Y₂Ni₃PdGa₄ [P-4m2] | r²SCAN | ε″ (interband, 0.5 eV) 92 | ε″ (interband, 0.75 eV) 62 | ε″ (interband, 1 eV) 42 | ε″ (interband, 1.25 eV) 24 | ε″ (interband, 1.5 eV) 16 | ε″ (interband, 2 eV) 13
Ca2Pd5InAl2 [P4/mbm] | r²SCAN | ε″ (interband, 3 eV) 5.6 | ε″ (interband, 5 eV) 5.6
rock-salt ScBi [Fm-3m] | r2SCAN+rVV10 | ε″ (interband, 0.5 eV) 7.8 | ε″ (interband, 0.75 eV) 6.3 | ε″ (interband, 1 eV) 14 | ε″ (interband, 1.25 eV) 17 | ε″ (interband, 1.5 eV) 19 | ε″ (interband, 2 eV) 18
SrIr2Ga2B [P4/mmm] | r²SCAN | ε″ (interband, 0.5 eV) 13 | ε″ (interband, 0.75 eV) 11 | ε″ (interband, 1 eV) 13 | ε″ (interband, 1.25 eV) 23 | ε″ (interband, 1.5 eV) 13 | ε″ (interband, 2 eV) 16
LaY2Ni [P4/mmm] | r²SCAN | ε″ (interband, 0.5 eV) 45 | ε″ (interband, 0.75 eV) 30 | ε″ (interband, 1 eV) 30 | ε″ (interband, 1.25 eV) 30 | ε″ (interband, 1.5 eV) 28 | ε″ (interband, 2 eV) 16
ZrTiMoPt [F-43m] | r²SCAN | ε″ (interband, 0.5 eV) 62 | ε″ (interband, 0.75 eV) 63 | ε″ (interband, 1 eV) 42 | ε″ (interband, 1.25 eV) 44 | ε″ (interband, 1.5 eV) 40 | ε″ (interband, 2 eV) 26
ZrCuAgZn [F-43m] | r²SCAN | ε″ (interband, 3 eV) 9.2 | ε″ (interband, 5 eV) 14
Sc₂AuZn₂ [I4mm] | r²SCAN | ε″ (interband, 0.5 eV) 24 | ε″ (interband, 0.75 eV) 27 | ε″ (interband, 1 eV) 28 | ε″ (interband, 1.25 eV) 31 | ε″ (interband, 1.5 eV) 32 | ε″ (interband, 2 eV) 23
Nb₃SeS₃ [P6₃/m] | r²SCAN | ε″ (interband, 0.5 eV) 17 | ε″ (interband, 0.75 eV) 6.2 | ε″ (interband, 1 eV) 6.2 | ε″ (interband, 1.25 eV) 7.9 | ε″ (interband, 1.5 eV) 11 | ε″ (interband, 2 eV) 8.7
La₃In₂Ge [P-3m1] | r²SCAN | ε″ (interband, 3 eV) 12 | ε″ (interband, 5 eV) 6.9
TaNbNi₂B₂ [Amm2] | r²SCAN | ε″ (interband, 3 eV) 20 | ε″ (interband, 5 eV) 10
CaRu₄Si₂ [Cmmm] | r²SCAN | ε″ (interband, 0.5 eV) 14 | ε″ (interband, 0.75 eV) 30 | ε″ (interband, 1 eV) 33 | ε″ (interband, 1.25 eV) 34 | ε″ (interband, 1.5 eV) 34 | ε″ (interband, 2 eV) 34
LaMgRu [Cmce] | r²SCAN | ε″ (interband, 0.5 eV) 41 | ε″ (interband, 0.75 eV) 27 | ε″ (interband, 1 eV) 24 | ε″ (interband, 1.25 eV) 18 | ε″ (interband, 1.5 eV) 18 | ε″ (interband, 2 eV) 19
La₅AgAu₄ [P4/mmm] | r²SCAN | ε″ (interband, 3 eV) 4.3 | ε″ (interband, 5 eV) 9.2
Sc₂Pd₃Zn [P-3m1] | r²SCAN | ε″ (interband, 3 eV) 7.2 | ε″ (interband, 5 eV) 11
ScMn2Si2 [I4/mmm] | r²SCAN | ε″ (interband, 0.5 eV) 37 | ε″ (interband, 0.75 eV) 37 | ε″ (interband, 1 eV) 27 | ε″ (interband, 1.25 eV) 25 | ε″ (interband, 1.5 eV) 26 | ε″ (interband, 2 eV) 18
YCo [R-3m] | r2SCAN+rVV10 | ε″ (interband, 0.5 eV) 34 | ε″ (interband, 0.75 eV) 33 | ε″ (interband, 1 eV) 34 | ε″ (interband, 1.25 eV) 23 | ε″ (interband, 1.5 eV) 20 | ε″ (interband, 2 eV) 16
Ni2S [C2/c] | r²SCAN | ε″ (interband, 3 eV) 13 | ε″ (interband, 5 eV) 3.8
Sc₂IrGa₂ [P4/mbm] | r²SCAN | ε″ (interband, 0.5 eV) 44 | ε″ (interband, 0.75 eV) 34 | ε″ (interband, 1 eV) 25 | ε″ (interband, 1.25 eV) 18 | ε″ (interband, 1.5 eV) 16 | ε″ (interband, 2 eV) 13
Ni8Sn2Ge [Immm] | r²SCAN | ε″ (interband, 0.5 eV) 68 | ε″ (interband, 0.75 eV) 44 | ε″ (interband, 1 eV) 36 | ε″ (interband, 1.25 eV) 27 | ε″ (interband, 1.5 eV) 22 | ε″ (interband, 2 eV) 14
SrAu₉Al₃ [C2/m] | r²SCAN | ε″ (interband, 3 eV) 7.5 | ε″ (interband, 5 eV) 5.1
Cu4Si [Imma] | r²SCAN | ε″ (interband, 0.5 eV) 64 | ε″ (interband, 0.75 eV) 33 | ε″ (interband, 1 eV) 19 | ε″ (interband, 1.25 eV) 18 | ε″ (interband, 1.5 eV) 16 | ε″ (interband, 2 eV) 15
CrCuAl₂ [P4/mmm] | r²SCAN | ε″ (interband, 0.5 eV) 54 | ε″ (interband, 0.75 eV) 37 | ε″ (interband, 1 eV) 23 | ε″ (interband, 1.25 eV) 22 | ε″ (interband, 1.5 eV) 20 | ε″ (interband, 2 eV) 19
Ta₂Mn₃Si [P6₃/mmc] | r²SCAN | ε″ (interband, 3 eV) 17 | ε″ (interband, 5 eV) 12
Sc₃AgC [R-3c] | r²SCAN | ε″ (interband, 3 eV) 11 | ε″ (interband, 5 eV) 7.8
AcPdGa [P-6m2] | r²SCAN | ε″ (interband, 0.5 eV) 42 | ε″ (interband, 0.75 eV) 52 | ε″ (interband, 1 eV) 43 | ε″ (interband, 1.25 eV) 30 | ε″ (interband, 1.5 eV) 22 | ε″ (interband, 2 eV) 9.7
TbAuIn [P-62m] | r²SCAN | ε″ (interband, 0.5 eV) 11 | ε″ (interband, 0.75 eV) 10 | ε″ (interband, 1 eV) 34 | ε″ (interband, 1.25 eV) 44 | ε″ (interband, 1.5 eV) 36 | ε″ (interband, 2 eV) 22
HfTa₂Pd₉ [I4/mmm] | r²SCAN | ε″ (interband, 3 eV) 28 | ε″ (interband, 5 eV) 10
MgNiZn4 [Pmma] | r²SCAN | ε″ (interband, 3 eV) 16 | ε″ (interband, 5 eV) 4.3
YNbGe [P4/nmm] | r²SCAN | ε″ (interband, 3 eV) 18 | ε″ (interband, 5 eV) 8.2
BaCaCuSi3 [Fmmm] | r²SCAN | ε″ (interband, 3 eV) 14 | ε″ (interband, 5 eV) 7.3
V [Fd-3m] | r²SCAN | ε″ (interband, 3 eV) 22 | ε″ (interband, 5 eV) 9.2